Computed values

When BaAsSe2F (P-1, triclinic) is calculated with r2SCAN+rVV10, the selenium 4p occupation number per atom is 4.6, the occupied Se 4p band center relative to the valence band maximum is -1.74 eV, the fluorine 2p occupation number per atom is 5.8 and the occupied F 2p band center relative to the valence band maximum is -4.11 eV.

When GaAuLa2 (Amm2, orthorhombic) is calculated with r²SCAN, the gallium 4s occupation number per atom is 1.2, the occupied Ga 4s band center relative to the Fermi level is -5.83 eV, the gallium 4p occupation number per atom is 2.3 and the occupied Ga 4p band center relative to the Fermi level is -1.32 eV.

When VMnMgF6 (P4_2nm, tetragonal) is calculated with r2SCAN+U, the manganese 3d occupation number per atom is 5.1, the occupied Mn 3d band center relative to the valence band maximum is -3.71 eV, the vanadium 3d occupation number per atom is 3.4, the occupied V 3d band center relative to the valence band maximum is -0.75 eV, the fluorine 2p occupation number per atom is 5.8 and the occupied F 2p band center relative to the valence band maximum is -6.50 eV.